First-principles data

Sr2HoMoO6 (P21/c) by r2SCAN+U → mean Sr on-site force constant 101 N/m, mean Ho on-site force constant 271 N/m, mean Mo on-site force constant 481 N/m, mean O on-site force constant 169 N/m
trigonal F6MgSrV (No. 163) by r2SCAN+U → mean Sr on-site force constant 124 N/m, mean Mg on-site force constant 202 N/m, mean V on-site force constant 269 N/m, mean F on-site force constant 107 N/m
cubic Ba2NbO6Rh (No. 225) by r²SCAN → mean Ba on-site force constant 120 N/m, mean Rh on-site force constant 425 N/m, mean Nb on-site force constant 438 N/m, mean O on-site force constant 189 N/m
Na2BeGeO4 (P21/c) by r²SCAN → mean Na on-site force constant 62 N/m, mean Be on-site force constant 254 N/m, mean Ge on-site force constant 615 N/m, mean O on-site force constant 265 N/m
tetragonal Ag2MgSe4Sn (No. 82) by r2SCAN+rVV10 → mean Ag on-site force constant 48 N/m, mean Mg on-site force constant 97 N/m, mean Sn on-site force constant 189 N/m, mean Se on-site force constant 117 N/m
β-K2SO4-type Cs2O4Se by r²SCAN → mean Cs on-site force constant 33 N/m, mean Se on-site force constant 943 N/m, mean O on-site force constant 239 N/m
HgSbP (P3m1) by r2SCAN+rVV10 → mean Hg on-site force constant 38 N/m, mean Sb on-site force constant 96 N/m, mean P on-site force constant 86 N/m
BiTeSe (C2/m) by r2SCAN+rVV10 → mean Bi on-site force constant 85 N/m, mean Te on-site force constant 87 N/m, mean Se on-site force constant 81 N/m
Mg3CdO4 (Pmn21) by r²SCAN → mean Mg on-site force constant 212 N/m, mean Cd on-site force constant 160 N/m, mean O on-site force constant 198 N/m
monoclinic NdSe2 (No. 14) by r2SCAN+rVV10 → mean Nd on-site force constant 109 N/m, mean Se on-site force constant 98 N/m
hexagonal Br3CsV (No. 194) by r2SCAN+U+rVV10 → mean Cs on-site force constant 22 N/m, mean V on-site force constant 130 N/m, mean Br on-site force constant 64 N/m
LaZnAsO (R-3m) by r²SCAN → mean La on-site force constant 162 N/m, mean Zn on-site force constant 85 N/m, mean As on-site force constant 135 N/m, mean O on-site force constant 108 N/m
tetragonal B3Mo5 (No. 140) by r²SCAN → mean Mo on-site force constant 257 N/m, mean B on-site force constant 170 N/m
rhombohedral La3O6Pd (No. 148) by r²SCAN → mean La on-site force constant 192 N/m, mean Pd on-site force constant 313 N/m, mean O on-site force constant 128 N/m
MgFeF5 (P21/c) by r2SCAN+U → mean Mg on-site force constant 169 N/m, mean Fe on-site force constant 352 N/m, mean F on-site force constant 131 N/m
YAgTeS (R-3m) by r2SCAN+rVV10 → mean Ag on-site force constant 38 N/m, mean Y on-site force constant 115 N/m, mean Te on-site force constant 82 N/m, mean S on-site force constant 120 N/m
tetragonal Ag2BeS4Sn (No. 82) by r²SCAN → mean Ag on-site force constant 45 N/m, mean Be on-site force constant 119 N/m, mean Sn on-site force constant 221 N/m, mean S on-site force constant 140 N/m
Y2NiTiO6 (P21/c) by r2SCAN+U → mean Y on-site force constant 219 N/m, mean Ni on-site force constant 201 N/m, mean Ti on-site force constant 357 N/m, mean O on-site force constant 190 N/m
rhombohedral B4C by r²SCAN → mean B on-site force constant 379 N/m, mean C on-site force constant 561 N/m
pyrite-type CdSe2 by r2SCAN+rVV10 → mean Cd on-site force constant 62 N/m, mean Se on-site force constant 116 N/m
Sr3AcMn2O8 (Amm2) by r2SCAN+U → mean Sr on-site force constant 119 N/m, mean Mn on-site force constant 365 N/m, mean Ac on-site force constant 191 N/m, mean O on-site force constant 127 N/m
cubic MoO2 (No. 225) by r2SCAN+U → mean Mo on-site force constant 398 N/m, mean O on-site force constant 261 N/m
rhombohedral La2MgO6Si (No. 148) by r²SCAN → mean La on-site force constant 190 N/m, mean Mg on-site force constant 216 N/m, mean Si on-site force constant 447 N/m, mean O on-site force constant 216 N/m
tetragonal Pt2Si2Y (No. 129) by r²SCAN → mean Y on-site force constant 93 N/m, mean Pt on-site force constant 168 N/m, mean Si on-site force constant 166 N/m